{"compound": "hexagonal CaLaPt2Ni6B2", "space_group": "#191", "system": "under biaxial strain of -2% in the (0001) plane", "method": "r2SCAN meta-GGA", "average volume per atom [A^3/atom]": 13.1}
{"compound": "monoclinic Ag4Zn5Al2", "space_group": "#10", "method": "r2SCAN meta-GGA", "imaginary part of the interband dielectric function at 0.5 eV": 104, "imaginary part of the interband dielectric function at 0.75 eV": 86, "imaginary part of the interband dielectric function at 1 eV": 55, "imaginary part of the interband dielectric function at 1.25 eV": 42, "imaginary part of the interband dielectric function at 1.5 eV": 38, "imaginary part of the interband dielectric function at 2 eV": 25}
{"compound": "La3BeCrS7", "space_group": "P63", "method": "HSE06 hybrid DFT", "ion-clamped dielectric constant": 6.34, "refractive index": 2.52, "Δn": 0.060, "sub-gap reflectivity R": 0.186, "electronic polarizability αe [Å³ per formula unit]": 41.0}
{"compound": "triclinic C16H8F4I2N2O2", "space_group": "#2", "method": "HSE06 hybrid DFT", "computed Eg (direct) [eV]": 2.53, "bandgap calculated with spin–orbit coupling (SOC) [eV]": 2.53, "computed min. direct gap (incl. SOC) [eV]": 2.53}
{"compound": "monoclinic ordered ZrSe0.5S1.5", "space_group": "#12", "system": "Nb incorporated on the Zr sublattice, 4i, frac. coords. 0.25 0 0.12, growth conditions minimizing the defect's E_form", "method": "r2SCAN+rVV10 with HSE06 band edges", "defect formation energy of the +1 charge state for EF at the valence band edge [eV]": -0.15, "defect formation energy of the 0 charge state for EF at the valence band edge [eV]": 0.77, "defect formation energy of the -1 charge state for EF at the valence band edge [eV]": 1.94, "defect formation energy of the -2 charge state for EF at the valence band edge [eV]": 3.31}
{"compound": "tetragonal Hf2NbZn", "space_group": "#123", "method": "r2SCAN meta-GGA", "hyperbolic bandwidth [eV]": 0.00, "⟨ε2^inter⟩ (800–2500 nm)": 44}
{"compound": "trigonal TlZnRhI6", "space_group": "#149", "method": "DFT (PBEsol)", "formation energy from the elements [eV per atom]": -0.59}
{"compound": "monoclinic NbSi2C3", "space_group": "#8", "system": "B incorporated on the C sublattice (next to 2 Nb and 2 Si), sublattice concentration 1/15", "method": "DFT (PBEsol)", "energy of substitution [eV]": 0.59}